DFT results

Calculations on Ho3NSe3 [C2/c] with r2SCAN yield a cell volume (Z = 8) of 1337 Å³. Calculations on BaGaPdPt [R3m] with r2SCAN yield a volume of the conventional unit cell (hexagonal axes, 12 atoms) of 283.0 Å³. Calculations on SiTa5 [Cmmm] with PET-OMat-S (machine-learned potential) yield a unit-cell volume (Z = 2) of 209.1 Å³. Calculations on L12 CoNi3 with PBEsol yield a unit-cell volume (4 atoms) of 41.54 Å³. Calculations on Hf3Co2PdSn3 [P-62m] with r2SCAN yield a cell volume (Z = 1) of 162.5 Å³. Calculations on O3ScV [Ibca] with r2SCAN yield a unit-cell volume (80 atoms) of 886.4 Å³. With PBEsol, we obtain for Ge4PbSn7 [P3m1] a unit-cell volume (12 atoms) of 372.4 Å³. Calculations on Ca2ZnO3 [C2/c] with HSEsol yield a cell volume V of 625.9 Å³, a number of formula units Z of 8 and a volume per atom of 13.04 Å³. With PBEsol, we obtain for Cd3Zn3SSe5 [P3m1] a unit cell volume (Z = 1) of 296.1 Å³. With r2SCAN, we obtain for BiO3Sc [Pnma] a conventional cell volume (Z = 4) of 261.6 Å³. With HSE06, we obtain for Ba2CdSe2F2 [P-4m2] a volume of the conventional unit cell of 176.2 Å³, a number of atoms in the cell of 7 and a volume per atom of 25.18 Å³. With r2SCAN+U, we obtain for FeO3Rb2 [C2/m] a volume of the unit cell (Z = 4) of 463.2 Å³. With r2SCAN+U, we obtain for PbFe2O4 [Pnma] a volume of the conventional unit cell (Z = 4) of 326.5 Å³. With HSE06, we obtain for IrLiMgSn [F-43m] a volume of the unit cell of 257.1 Å³ and a number of atoms in the cell of 16. Calculations on K2O7Zn6 [P4_2/mnm] with r2SCAN yield a cell volume of 388.8 Å³ and a number of atoms in the cell of 30. Calculations on Ru6Ta5Ti [Immm] with r2SCAN yield a unit-cell volume of 371.5 Å³ and a number of atoms in the cell of 24. Calculations on AgRh [P4/mmm] with PBEsol yield a cell volume (Z = 1) of 30.29 Å³. Calculations on Cd2Hg2SSeTe2 [Cmm2] with optB88-vdW yield a volume of the conventional unit cell (16 atoms) of 524.7 Å³ and a volume per atom of 32.79 Å³. With r2SCAN+rVV10, we obtain for SSb2Y3 [Immm] a volume of the conventional unit cell of 320.3 Å³ and a number of atoms in the cell of 12. Calculations on tetragonal O2Zr with optB88-vdW yield a cell volume V of 68.38 Å³ and a number of formula units Z of 2. With r2SCAN+U, we obtain for Ba2CrO6Y [Fm-3m] a volume of the unit cell (Z = 4) of 556.0 Å³ and a volume per atom of 13.90 Å³. With rev-vdW-DF2, we obtain for GeICl [Pmmn] a volume of the unit cell (6 atoms) of 186.8 Å³. Calculations on CrLi2N2 [P4_2/nmc] with r2SCAN yield a volume of the conventional unit cell of 94.00 Å³ and a number of formula units Z of 2. Calculations on GeS4SeSn4 [R3m] with PET-OMat-S (machine-learned potential) yield a unit-cell volume (hexagonal axes, 30 atoms) of 751.8 Å³ and a volume per atom of 25.06 Å³. Calculations on ordered Zr0.5Ti0.5O2 [Pc] with PET-OMat-S (machine-learned potential) yield a volume of the unit cell of 134.6 Å³ and a number of atoms in the cell of 12. With PBEsol, we obtain for Rb2WOCl5 [I4mm] a unit cell volume (Z = 2) of 473.1 Å³. With LDA, we obtain for MgO3Zn2 [C2/m] a volume of the conventional unit cell (24 atoms) of 225.8 Å³ and a volume per atom of 9.410 Å³. Calculations on N4Si2Ti [P6_3/mmc] with r2SCAN yield a unit cell volume (14 atoms) of 146.4 Å³. With HSE06, we obtain for H2HfTe [R3m] a unit cell volume (hexagonal axes) of 164.7 Å³ and a number of formula units Z of 3. With LDA, we obtain for NiPSi [F-43m] a volume of the conventional unit cell (12 atoms) of 159.1 Å³. Calculations on BeN4P2 [I-4] with r2SCAN yield a conventional cell volume of 127.4 Å³, a number of atoms in the cell of 14 and a volume per atom of 9.100 Å³. Calculations on ScTlSe2O8 [P-3m1] with PBEsol yield a unit-cell volume (12 atoms) of 205.7 Å³.